Formula & Symmetry & System & Functional & Remark & Result \\
\hline
ordered Hf0.5Zr0.5O2 & #7 & H–Sc complex (H_i–Sc_Hf), an ordered alloy & hybrid DFT (HSE06) & - & pair binding energy for EF at midgap (positive = bound) 0.40 eV; pair binding energy for EF at the CBM (positive = bound) -0.01 eV; pair binding energy for neutral defects (positive = bound) 4.95 eV \\
sapphire (Al2O3) & - & N–Mg complex (N_O–Mg_Al) & hybrid DFT (HSE06) & Mg_Al–N_O(-2) is lower with its parts further apart & pair binding energy for Mg_Al^- + N_O^- → (Mg_Al–N_O)^2- (positive = bound) -1.01 eV \\
diamond cubic Si & - & O–Sb complex (O_i–Sb_Si) & hybrid DFT (HSE06) & - & pair binding energy for Sb_Si^+ + O_i^0 → (Sb_Si–O_i)^+ (positive = bound) -0.03 eV \\
anatase TiO2 & - & vacancy–N complex (v_O–N_O) & hybrid DFT (HSE06) & N_O–v_O(+1) is lower with its parts further apart; a level of N_O–v_O may be missing & pair binding energy for EF at the CBM (positive = bound) 0.15 eV; pair binding energy for neutral defects (positive = bound) 2.12 eV \\